First-principles data

Crystal & Space group & Functional & Result & experiment \\
\hline
hexagonal boron nitride & No. 187 & rev-vdW-DF2 & lattice constant a 2.512 Å; lattice constant c 6.522 Å; density 2.312 g/cm³; mean distance to the nearest neighbour 1.450 Å; shortest distance from N to its first shell of neighbours 1.450 Å; longest distance from N to its first shell of neighbours 1.450 Å & a = 2.504, c = 6.674 Å (α-BN, graphite type); BN (phase not stated): density = 2.3 g/cm³ (ceramic, 298 K) \\
hexagonal Cd2Y & No. 191 & r2SCAN meta-GGA & largest atomic moment 0.12 μB; magnetisation 0.03 T; size of the spin polarisation at Fermi level 25 %; lead of parallel spins over the best other order 3 meV per magnetic atom & - \\